First-principles data

According to PET-MAD-S 1.6 (machine-learned potential), CuAgCdSnS4 [I-4] has a cell volume (16 atoms) of 365.1 Å³.
According to rev-vdW-DF2, La2PtAlSn2 [Imm2] has a cell volume of 325.0 Å³ and a number of formula units Z of 2.
According to DFT-r2SCAN, TaMo7 [C2/m] has a cell volume (Z = 2) of 255.2 Å³.
At the DFT-r2SCAN level, Nb2Fe3Ru [R-3m] shows a cell volume (hexagonal axes, Z = 3) of 255.4 Å³.
According to DFT-HSE06, BaZnSn [C2/m] has a cell volume (12 atoms) of 351.8 Å³.
According to DFT-r2SCAN, KNa3S4 [P-6m2] has a cell volume of 192.6 Å³ and a number of formula units Z of 1.
At the HSE12 level, Zr2AuCu [I4/mmm] shows a cell volume (Z = 2) of 148.7 Å³.
At the rigid-ion Morse (force field) level, Mn2ZrTiO6 [R3] shows a cell volume (hexagonal axes, 30 atoms) of 357.8 Å³ and a volume per atom of 11.93 Å³.
According to r2SCAN+rVV10, NaAg2SbS4 [I222] has a cell volume (16 atoms) of 372.3 Å³.
At the DFT-r2SCAN level, Hf2Zr3In3 [Immm] shows a cell volume of 353.1 Å³ and a number of formula units Z of 2.
According to DFT-r2SCAN, Ag2Cu [I4/mcm] has a cell volume of 189.5 Å³ and a number of formula units Z of 4.
At the DFT-r2SCAN level, MgNi2O4 [P2/m] shows a cell volume of 69.37 Å³ and a number of formula units Z of 1.
According to DFT-PBEsol, InAlO3 [R3c] has a cell volume (hexagonal axes, 30 atoms) of 307.6 Å³ and a volume per atom of 10.25 Å³.
According to r2SCAN+rVV10, NaCa2YCl8 [P2/m] has a cell volume (12 atoms) of 324.5 Å³.
According to r2SCAN+rVV10, PbIBr [P2_1/m] has a cell volume of 218.5 Å³, a number of formula units Z of 2 and a volume per atom of 36.42 Å³.
At the r2SCAN+rVV10 level, TaMoS4 [Pmma] shows a cell volume of 226.3 Å³ and a number of formula units Z of 2.
According to BEEF-vdW, Ru2CuAl3 [P4/mmm] has a cell volume (Z = 1) of 81.73 Å³.
According to DFT-HSE06, tetragonal Ruddlesden-Popper Sr3Hf2O7 [I4/mmm] has a cell volume (24 atoms) of 352.8 Å³.
According to DFT-r2SCAN, Th2Ir4Ga3 [Cmce] has a cell volume (36 atoms) of 651.2 Å³.
At the DFT (LDA) level, RbNaPtC2 [P3m1] shows a cell volume of 108.4 Å³ and a number of formula units Z of 1.
At the MACE-MPA-0+D3(BJ) (machine-learned potential) level, wurtzite CdO [P6_3mc] shows a cell volume (Z = 2) of 66.55 Å³.
At the DFT-HSE06 level, Hf3N4 [R-3m] shows a cell volume (hexagonal axes) of 251.7 Å³ and a number of atoms in the cell of 21.
At the r2SCANh level, BaCu2O2 [I4_1/amd] shows a cell volume of 328.4 Å³, a number of formula units Z of 4 and a volume per atom of 16.42 Å³.
According to DFT-PBEsol, CaAlSiH [P3m1] has a cell volume of 66.88 Å³, a number of atoms in the cell of 4 and a volume per atom of 16.72 Å³.